We ran PBE surface energies in the Wulff construction on L1_2-Pd3Y (Y richness = 0.345) and found that its {100} area fraction is 20.7 %.